Calculated properties

We ran mBEEF on Ga₃IrLa (#107) and found that its unit cell volume is 195.2 Å³ and its number of atoms in the cell is 10.

We ran r2SCAN meta-GGA on HgK₄F₆ (#167) and found that its unit cell volume (hexagonal axes, Z = 6) is 1183 Å³.

When Hg₂MgSe₃ (#44) is calculated with r2SCAN+rVV10, the unit cell volume (12 atoms) is 335.2 Å³.

We ran DFT (PBE) on FeMn₄Ge₃ (#162) and found that its unit cell volume (Z = 2) is 216.5 Å³.

When Mo₃Hf (#71) is calculated with r2SCAN meta-GGA, the unit cell volume is 134.0 Å³ and the number of atoms in the cell is 8.

We ran r2SCAN+D3 on SnZrLi₂S₄ (#13) and found that its unit cell volume (16 atoms) is 313.0 Å³.

We ran DFT (PBEsol) on SnZrTiWS₈ (#2) and found that its unit cell volume (12 atoms) is 254.3 Å³.

We ran r2SCAN+rVV10 on CrGa (P213) (remark: not the ground state; doubtful) and found that its unit cell volume (Z = 4) is 104.8 Å³ and its volume per atom is 13.10 Å³.